First-principles data

PBEsol predicts that stannite CCdTS (space group I$\bar{4}$2m, #121) (+2.4% [100] uniaxial strain) has a strain energy per atom of 1.582 meV/atom and a uniaxial stress σ (positive in tension) of 1.050 GPa.
r2SCAN+rVV10 gives a bilayer with PtTeSe on top of Mo$_x$W$_{1-x}$Se$_2$ (x = 0.25) a binding energy E$_b$ of 16.1 meV/Å^2, a van der Waals gap of 3.44 angstrom and an interface dipole (ID) of 0.109 eV.
PBEsol predicts that a tin atom occupying a copper lattice site (Sn$_{\mathrm{Cu}}$) in tetragonal AlCuPt$_2$ (space group P4/mmm, #123) (1/8 substitution) has a ΔE$_{sub}$ of 0.56 eV.
MACE-MPA-0 (machine-learned potential) predicts that tetragonal CuAgAsO$_4$ (space group I$\bar{4}$, #82) has a lowest ω$_{opt}$(Γ) (< 0 if imaginary) of 37.06 cm^-1.
r2SCAN + SOC predicts that hole carriers in tetragonal AlZn$_2$CuS$_4$ (space group I$\bar{4}$2m, #121) has a maximum PF/τ at room temperature of 15 ×10¹⁰ W/(m K² s), a maximum PF/τ at 600 K of 34 ×10¹⁰ W/(m K² s) and a maximum PF/τ at 900 K of 41 ×10¹⁰ W/(m K² s).
r2SCAN+rVV10 predicts that Sc2InTe4 (space group Cmcm) has a resistivity–mean free path product along the worst axis of 356 ×10⁻¹⁶ Ω m².
B3LYP predicts that Cd3Se2Te (space group Imm2) (remark: without LO-TO splitting) has a maximum zone-center phonon frequency (no LO-TO splitting) of 172 cm^-1.
r2SCAN gives a neutral manganese monovacancy (V$_{\mathrm{Mn}}$) (next to 3 Co, 3 Mn and 6 Nb) in trigonal AlCo$_3$Mn$_5$Nb$_3$ (space group P3m1, #156) (periodic cell with 36 atoms) (remark: doubtful) an average nearest-neighbor outward relaxation at the defect site of -0.042 angstrom and a max. displacement of host atoms of 0.112 angstrom.